First-principles data

formula  symmetry  functional  result  experiment
trigonal Ac6Ge2MnS14  P3  r2SCAN+rVV10  distance to the convex hull 0.0 meV per atom; cohesive energy (E_coh) 5.33 eV per atom; mass density 5.73 g cm⁻³; E_form (SOC) -1.945 eV per atom  -
orthorhombic I2O4Sr3Te  Amm2  r²SCAN  distance to the convex hull 0.0 meV per atom; cohesive energy (E_coh) 4.48 eV per atom; mass density 5.04 g cm⁻³; E_form (SOC) -2.319 eV per atom  -
tetragonal CaCl2F2Sr  P4/nmm  r²SCAN  distance to the convex hull 11 meV per atom; cohesive energy (E_coh) 4.93 eV per atom; mass density 3.55 g cm⁻³  -
K6Si2O7  P21/c  r²SCAN  distance to the convex hull 0.0 meV per atom; cohesive energy (E_coh) 4.66 eV per atom; mass density 2.63 g cm⁻³  -
monoclinic Ca2Nb2O7  C2/m  r²SCAN  distance to the convex hull 30 meV per atom; cohesive energy (E_coh) 6.53 eV per atom; mass density 3.57 g cm⁻³  Ca2Nb2O7 (P21): density = 4.39 g/cm³
orthorhombic AgBrF3Rb2  Amm2  r²SCAN  distance to the convex hull 26 meV per atom; cohesive energy (E_coh) 3.22 eV per atom; mass density 4.25 g cm⁻³  -
monoclinic Ca2O6SbY  Pc  r²SCAN  distance to the convex hull 13 meV per atom; cohesive energy (E_coh) 5.72 eV per atom; mass density 4.93 g cm⁻³; E_form (SOC) -2.928 eV per atom  -
C12H16N2O12  P-1  r2SCAN+rVV10  distance to the convex hull 190 meV per atom; cohesive energy (E_coh) 4.78 eV per atom; mass density 1.75 g cm⁻³  -
triclinic C26H10N4S4  P-1  r2SCAN+rVV10  distance to the convex hull 326 meV per atom; cohesive energy (E_coh) 5.60 eV per atom; mass density 1.66 g cm⁻³  -
KFeSiO4  P63  r2SCAN+U  distance to the convex hull 0.0 meV per atom; mass density 2.89 g cm⁻³  -
CsSrTaO4  P21/m  r²SCAN  distance to the convex hull 101 meV per atom; cohesive energy (E_coh) 5.99 eV per atom; mass density 4.91 g cm⁻³; E_form (SOC) -2.872 eV per atom  -
triclinic C22H24N4O8  P-1  r2SCAN+rVV10  distance to the convex hull 158 meV per atom; cohesive energy (E_coh) 4.98 eV per atom; mass density 1.54 g cm⁻³  -
monoclinic Ce2Rb2Se6Zr  C2/m  r2SCAN+rVV10  distance to the convex hull 24 meV per atom; cohesive energy (E_coh) 4.83 eV per atom; mass density 4.60 g cm⁻³  -
triclinic CoO3Zn  P-1  r2SCAN+U  distance to the convex hull 142 meV per atom; mass density 6.05 g cm⁻³  -
orthorhombic Pa2Se5Tl2  Cmce  r2SCAN+rVV10  distance to the convex hull 7 meV per atom; cohesive energy (E_coh) 4.81 eV per atom; mass density 8.38 g cm⁻³; E_form (SOC) -1.230 eV per atom  -
monoclinic CsI5In4  C2/m  r2SCAN+rVV10  distance to the convex hull 70 meV per atom; cohesive energy (E_coh) 2.57 eV per atom; mass density 4.66 g cm⁻³; E_form (SOC) -0.692 eV per atom  -
orthorhombic Ga4O7Sn  Pmn2_1  r²SCAN  distance to the convex hull 95 meV per atom; cohesive energy (E_coh) 4.75 eV per atom; mass density 4.84 g cm⁻³; E_form (SOC) -1.875 eV per atom  -
cubic O6PtPuRa2  Fm-3m  r2SCAN+U  distance to the convex hull 0.0 meV per atom; mass density 10.67 g cm⁻³  -
BaAgSb  R3m  r2SCAN+rVV10  distance to the convex hull 105 meV per atom; cohesive energy (E_coh) 3.55 eV per atom; mass density 6.29 g cm⁻³; E_form (SOC) -0.821 eV per atom  -
rhombohedral Li8PuS6  R-3  r²SCAN  distance to the convex hull 6 meV per atom; cohesive energy (E_coh) 3.81 eV per atom; mass density 3.16 g cm⁻³; E_form (SOC) -1.577 eV per atom  -
monoclinic CuRhS2  P2_1/m  r²SCAN  distance to the convex hull 44 meV per atom; cohesive energy (E_coh) 4.27 eV per atom; mass density 5.31 g cm⁻³  -
PbBiBr5  P21/m  r2SCAN+rVV10  distance to the convex hull 37 meV per atom; cohesive energy (E_coh) 2.75 eV per atom; mass density 5.99 g cm⁻³; E_form (SOC) -0.786 eV per atom  -
cubic CoLiSnTi  F-43m  r²SCAN  distance to the convex hull 25 meV per atom; cohesive energy (E_coh) 3.95 eV per atom; mass density 6.92 g cm⁻³; E_form (SOC) -0.384 eV per atom  -
monoclinic AgO10P2V2  P2_1/c  r2SCAN+U  distance to the convex hull 0.0 meV per atom; mass density 3.97 g cm⁻³  -